Computed values

Compound  Symmetry  Theory  Calculated energy band gap [eV]
Rb3Cu2F6  I4/mmm  r2SCAN+U  0.00
SnPtS4  P-4m2  r2SCANh  2.23